DFT results

compound  space group  method  result
La3BiTe6  Cmc2_1, #36  r2SCAN+rVV10  mean atoms-in-molecules (AIM) basin volume for La 23.9 Å³; mean atoms-in-molecules (AIM) basin volume for Bi 31.5 Å³; mean atoms-in-molecules (AIM) basin volume for Te 44.6 Å³
TlNbV2O8  Pnma, #62  r2SCAN meta-GGA  mean atoms-in-molecules (AIM) basin volume for Tl 30.0 Å³; mean atoms-in-molecules (AIM) basin volume for Nb 8.9 Å³; mean atoms-in-molecules (AIM) basin volume for V 7.6 Å³; mean atoms-in-molecules (AIM) basin volume for O 16.1 Å³
LaCeBeN3  P2_1/m, #11  r2SCAN meta-GGA  mean atoms-in-molecules (AIM) basin volume for La 19.4 Å³; mean atoms-in-molecules (AIM) basin volume for Ce 17.3 Å³; mean atoms-in-molecules (AIM) basin volume for Be 1.6 Å³; mean atoms-in-molecules (AIM) basin volume for N 16.3 Å³
Sc8Zn2In  C2/m, #12  r2SCAN meta-GGA  mean atoms-in-molecules (AIM) basin volume for Sc 16.4 Å³; mean atoms-in-molecules (AIM) basin volume for Zn 32.1 Å³; mean atoms-in-molecules (AIM) basin volume for In 41.5 Å³
TaMn  Pm-3m, #221  r2SCAN meta-GGA  mean atoms-in-molecules (AIM) basin volume for Ta 14.5 Å³; mean atoms-in-molecules (AIM) basin volume for Mn 13.8 Å³
Na2AmCl6  P4_2/mnm, #136  r2SCAN+rVV10  mean atoms-in-molecules (AIM) basin volume for Na 9.1 Å³; mean atoms-in-molecules (AIM) basin volume for Am 17.9 Å³; mean atoms-in-molecules (AIM) basin volume for Cl 34.8 Å³
Zr6CS3  P21/c  r2SCAN meta-GGA  mean atoms-in-molecules (AIM) basin volume for Zr 16.5 Å³; mean atoms-in-molecules (AIM) basin volume for C 14.8 Å³; mean atoms-in-molecules (AIM) basin volume for S 20.9 Å³
BaSr2CdO4  Cmcm, #63  r2SCAN meta-GGA  mean atoms-in-molecules (AIM) basin volume for Ba 24.7 Å³; mean atoms-in-molecules (AIM) basin volume for Sr 17.0 Å³; mean atoms-in-molecules (AIM) basin volume for Cd 16.0 Å³; mean atoms-in-molecules (AIM) basin volume for O 17.0 Å³